crystal  symmetry  case  theory  remark  result
Nb₈Ir  No. 139  -  SevenNet-l3i5 (machine-learned potential)  -  lowest zone-centre optic mode frequency (negative when imaginary) 78.52 1/cm
SrLaPd₂  No. 123  -  PBEsol  -  lowest zone-centre optic mode frequency (negative when imaginary) 57.26 1/cm; phonon-limited in-plane resistivity ρab at room temperature 17.15 μΩ-cm; ρc (phonon-limited, 300 K) 21.51 μΩ-cm; λ 0.268; electron mean free path at room temperature 9.951 nm
Si₂GeSn  No. 166  -  HSE06  -  lowest zone-centre optic mode frequency (negative when imaginary) 55.99 1/cm
L12 MnNi₃  -  +1.6% biaxial strain in the (001) plane, other dimensions held  r2SCAN  -  lowest zone-centre optic mode frequency (negative when imaginary) 200.6 1/cm
Fe₄Pt₄Ni  No. 139  -  EAM (force field)  -  lowest zone-centre optic mode frequency (negative when imaginary) 68.00 1/cm
Li₃H₂F  No. 164  -  vdW-DF-cx  -  lowest zone-centre optic mode frequency (negative when imaginary) 206.4 1/cm
Hf₂CSe MAX phase  -  -  PBEsol  -  lowest zone-centre optic mode frequency (negative when imaginary) 74.56 1/cm; phonon-limited in-plane resistivity ρab at room temperature 11.21 μΩ-cm; ρc (phonon-limited, 300 K) 18.27 μΩ-cm; λ 0.121; electron mean free path at room temperature 26.47 nm
iodine monofluoride (IF)  No. 63  -  rVV10  doubtful: it relaxed to a cell whose proportions differ from the given one's by over 8%  lowest zone-centre optic mode frequency (negative when imaginary) 10.55 1/cm
PbSnZnS₃  No. 107  -  PBEsol  -  lowest zone-centre optic mode frequency (negative when imaginary) -136.6 1/cm
Na2TiTeO6  R3  -2.4% biaxial strain in the (0001) plane  r2SCAN  -  lowest zone-centre optic mode frequency (negative when imaginary) 164.3 1/cm
Cs₂SnCl₄Br₂  No. 139  -  HSE06  -  lowest zone-centre optic mode frequency (negative when imaginary) 28.00 1/cm
IrCuZnGa  No. 119  -  PBEsol  -  lowest zone-centre optic mode frequency (negative when imaginary) 90.96 1/cm